First-principles data

With r²SCAN, we obtain for ScCu₁₂ (space group I4/mmm) a shear modulus of 50.5 GPa, a Young's modulus of 136 GPa, a Poisson ratio of 0.34, a density of 8.23 g/cm³, a hydrostatic bulk modulus of 145 GPa and a universal anisotropy index of 0.38.
Calculations on HfP2O6F2 (space group P-3m1) with HSE06+D3(BJ) yield a calculated smallest direct gap of 6.710 eV.
With r²SCAN, we obtain for BaLaZn3In (space group P3m1) a volume of 27.2 Å³/atom.
Calculations on LaSb₂ (space group Cmce) with r2SCAN+rVV10 yield a states at Fermi level with spin-orbit coupling of 0.28 per eV per atom.
Calculations on the (10-10) surface of Rh2Au3Zn4 (space group P-3m1) (11.1 Å film) with r²SCAN yield a mean distance to the nearest neighbour of 2.556 Å, a distance between the film's outermost nuclei of 9.976 Å and a shortest distance between two atoms of 2.452 Å.
Calculations on LiPaZrSe4 (space group Imma) with r2SCAN+rVV10 yield a resistivity times mean free path along worst axis of 144 ×10⁻¹⁶ Ω m² and a spin polarisation of current of 75 %.
Calculations on CsZr14S12 (space group Cmmm) (compare: mixture) with RPBE against the same mixture relaxed again yield an energy in RPBE above the mixture of its competing phases of 40 meV per atom.
With r²SCAN, we obtain for Al2SiS (space group I-42d) a field gradient Vzz (S) of 1.13 ×10²¹ V/m², a field gradient's asymmetry (S) of 0.00, a quadrupole coupling size (S) of 1.90 MHz and a highest NQR line (S) of 0.948 MHz.
With r²SCAN, we obtain for Mg3Ga2S6 (space group R3) a lattice thermal conductivity along a at 300 K by the Boltzmann equation in r2SCAN of 6.23 W/(m K), a lattice thermal conductivity along b at 300 K by the Boltzmann equation in r2SCAN of 6.23 W/(m K), a lattice thermal conductivity along c at 300 K by the Boltzmann equation in r2SCAN of 6.16 W/(m K), a free path beyond which half of the heat is carried at 300 K by the Boltzmann equation in r2SCAN of 84.7 nm, a mean lattice thermal conductivity with one isotope of each element at 300 K by the Boltzmann equation in r2SCAN of 6.26 W/(m K) and a share of the heat-carrying phonons' scattering that is by four-phonon collisions at 300 K by the Boltzmann equation in r2SCAN of 7.7 %.
With r²SCAN, we obtain for Sc₈C₂O(110) (space group C2/m) (film 5.6 angstroms in thickness) a work function of 3.04 eV.
Calculations on La₃AgSnSe₇ (space group P6₃) with HSE06 yield a calculated least direct gap of 2.33 eV and a calculated band gap with spin-orbit coupling of 2.11 eV.
Calculations on TlBr3 (space group C2/m) with r2SCAN+rVV10 yield a layer electron affinity of 5.39 eV, a layer thickness between outermost nuclei of 3.21 Å, a layer strain when freed of 0.0 %, a layer spacing in the crystal of 6.32 Å and a shortest contact between layers of 3.83 Å.
With r2SCAN + SOC, we obtain for Y3Co2Ni7 (space group R-3m) an orbital moments (spins along c, Co) of 0.138 μB and an orbital moments (spins along a, Co) of 0.076 μB.
With r²SCAN, we obtain for Ge₅STe₄ (space group R3̄m) an energy of formation of -0.01 eV/atom.
Calculations on Ca4LaBiTa2O12 (space group P21) with r²SCAN yield a lattice thermal conductivity in its best direction at 300 K by the Boltzmann equation in r2SCAN of 2.18 W/(m K).
Calculations on InGa₂N₃ (space group I4̄m2) (+3% strain along [001], no Poisson relaxation) with SCAN+rVV10 yield an energy relative to the unstrained cell of 7.910 meV/atom and a uniaxial stress, positive in tension of 7.082 GPa.
Calculations on NaGdO₂ (space group R3̄m) with PBEsol, at the ground state's structure yield an estimated depth of Ce³⁺'s 5d level below the conduction band of 0.10 eV.
Calculations on Fr₃Cl₂F (space group P3̄m1) with r2SCAN+rVV10 yield an energy of formation of -2.40 eV/atom.
With r2SCAN+rVV10, we obtain for PbPdPaSe₃ (space group P2₁/m) an electron mass within layers of 1.6 m_e, an electron density of states mass of 2.8 m_e, an effective density of conduction states at 300 K of 1.2e+20 per cm³, a distance to the next conduction band of its spin of 0.03 eV, a hole mass of 21 m_e and a hole mass within layers of 18 m_e.
With r2SCAN+rVV10, we obtain for amorphous silicon strontium oxynitride (Si₀.₈₃Sr₀.₁₇O₀.₄₅₂N₀.₉₁₈) (remark: a learned potential made the glass) a harmonic heat capacity (100 K) of 0.199 J/(g K), a harmonic heat capacity (150 K) of 0.323 J/(g K), a harmonic heat capacity (200 K) of 0.433 J/(g K), a harmonic heat capacity (250 K) of 0.527 J/(g K), a harmonic heat capacity (300 K) of 0.607 J/(g K) and a harmonic heat capacity (400 K) of 0.726 J/(g K).
Calculations on a Cdᵢ (q = 0) center in Cd₅B₃O₉Cl (space group Cm) (supercell size: 36 atoms, reference: pure elements) with GGA-PBEsol yield a defect formation energy of 3.52 eV.
Calculations on B2 TiNi (space group Pm-3m) with r2SCAN-L yield an energy of formation of -0.33 eV/atom. In experiments on it, the formation enthalpy is -67 kJ/mol (B2).
Calculations on Ti3Co3Al (space group Cmcm) with r2SCAN with the coupling to phonons yield a Sommerfeld coefficient γ in r2SCAN of 13.81 mJ/(mol K²).
With BLYP, we obtain for K2CuGa3Se6 (space group C2/c) an energy of formation of -0.85 eV/atom.
With r2SCAN+rVV10, we obtain for Im-3m Na(100) on I4/mmm Ba2PbO4(001) (remark: this method failed a lab check: work of separation) a work of separation of 0.768 J/m².
Calculations on Zr₃Re₅Os (space group R3̄) with r²SCAN yield a shear modulus of 73 GPa and a Young's modulus of 201 GPa.
Calculations on Nb₄Ni₈Zn₃Al (space group Pm3̄m) with r²SCAN yield a bulk modulus of 197 GPa.
With r2SCAN+rVV10 shifted to the HSE06 gap, we obtain for C14H12ClNO2S (space group P-1) an onset of direct absorption at 1 per μm of 4.09 eV, a calculated onset above band gap of 0.11 eV, an onset of direct absorption at 10 per μm of 4.21 eV, a direct absorption at 589 nm of 0.00 per μm and an efficiency of an ideal solar cell 0.5 μm thick by direct absorption of 0.0 %.
With r²SCAN, we obtain for InNbTeO₅(TeO₃) (space group Pca2₁) (temperature: 600 K) a median speed (heat carriers along the worst direction) of 1.2 km/s and a median lifetime (heat carriers along the worst direction) of 1.6 ps.
With r2SCAN+D3(BJ), we obtain for C₁₈H₁₀Cl₂N₂ (space group P2₁/c) a calculated band gap of 2.25 eV.
Calculations on MnSnGeO₆ (space group P4₂nm) with HSE06 yield an electronic permittivity of 5.26, a refractive index of 2.29, a birefringence of 0.159, a reflectance below the gap of 0.154 and an electronic polarisability of 12.9 Å³ per formula unit.
Calculations on TcAlGe (space group I4mm) with r2SCAN shifted to the HSE06 gap yield a calculated onset above band gap of 0.74 eV, an onset of direct absorption at 10 per μm of 2.35 eV, a direct absorption at 589 nm of 6.7 per μm and an efficiency of an ideal solar cell 0.5 μm thick by direct absorption of 13.7 %.